Calculated properties

Within HSE06, Fe1 Hf6 Se2 (P-62m, #189) is found to have a unit cell volume (9 atoms) of 167.8 Å³.
Bi1 Ge2 Sb3 Se4 Te4 (Cm, #8) was studied in PBEsol, where its volume of the unit cell (Z = 2) equals 813.7 Å³.